Formula, Symmetry, Case, Functional, Remark, Coefficient of the T-linear term in the electronic heat capacity [mJ/(mol K²)], measured
Ir4Co5, #139, "(110) face, 11.0 Å thin film", PBEsol+DMFT, -, 80.649, -
Nb3VSe8, #187, -, PBEsol+DMFT, -, 40.36, -
SnWMoS6, P3m1, -, PBEsol+DMFT, -, 6.102, -
RhCuO3, #12, cell parameters taken from CoCuO3, PBEsol+DMFT, -, 11.275, -
CoIn2, -, "thin (101)-oriented layer, approximately 8 Å thick, with Ni on the outermost Co sites", PBEsol+DMFT, -, 4.761, -
MgLa2Co2, #65, under uniaxial strain of +2.4% in the [001] direction, PBEsol+DMFT, -, 22.235, -
NbFeBC, #129, -, PBEsol+DMFT, -, 17.068, -
Mg3RhGa2, #71, under uniaxial strain of +1% in the [100] direction, PBEsol+DMFT, -, 6.420, -
Co4Al3Sn, P4/mmm, on the lattice of Co4Al3Ge, PBEsol+DMFT, -, 20.896, -
CVMo, P2/m, -, PBEsol+DMFT, -, 4.374, CVMo (hexagonal): Sommerfeld coefficient 3.15 mJ/(mol K²) (low-temperature specific heat)
Y3NiCd2, P-3m1, -, PBEsol+DMFT, -, 10.230, -
Hf5Rh, #12, -, PBEsol+DMFT, -, 15.258, -
cubic perovskite BaMoO3, #221, under uniaxial strain of -1% in the [111] direction, PBEsol+DMFT, -, 8.115, -
HfNiSi3, P2/m, -1.6% biaxial strain in the (100) plane, PBEsol+DMFT, -, 2.220, -
V2S3, #167, -, PBEsol+DMFT, -, 5.365, -
HfZr2VN2, #38, -, PBEsol+DMFT, -, 9.168, -
AuCoP, P4/nmm, -, PBEsol+DMFT, -, 4.734, -
V3Mn4Ga, R-3m, on the lattice of V3Mn4Si, PBEsol+DMFT, -, 27.904, -
D019 Fe3Sn, -, under uniaxial strain of +1% in the [1-100] direction, PBEsol+DMFT, -, 193.04, -
TiVSi, P4/nmm, -, PBEsol+DMFT, -, 5.211, -
GdCoSi3, #42, -, PBEsol+DMFT, -, 3.930, -
ZrCrGe, #139, -, PBEsol+DMFT, not the ground state, 9.711, -
MoHf2Se3Te3, #156, -, PBEsol+DMFT, -, 6.156, -
Mg2CoIrSn2, P-4m2, -, PBEsol+DMFT, -, 9.150, -
Ni2TeSe3S3, P31m, 1 + 1 superlattice, PBEsol+DMFT, -, 15.714, -
NbO, #129, -, PBEsol+DMFT, -, 4.138, "NbO (ordered defect NaCl, Pm-3m): Sommerfeld coefficient 2.48 mJ/(mol K²)"
TiMoCo3Pt3, P-4m2, -0.75% biaxial strain in the (001) plane, PBEsol+DMFT, -, 53.328, -
Y2MoAl3, #166, -, PBEsol+DMFT, -, 13.206, -
Co2Fe, #15, "+2.4% strain along [010], no Poisson relaxation", PBEsol+DMFT, -, 38.64, -
spinel ZnTi2O4, -, "+2% biaxial strain parallel to (111), zero out-of-plane strain", PBEsol+DMFT, -, 29.176, -
Sr2WTiO6, C2/m, "-2.4% uniaxial strain along [100], other dimensions held", PBEsol+DMFT, -, 8.13, -
IrRuSi2, Pmn21, -, PBEsol+DMFT, -, 2.720, -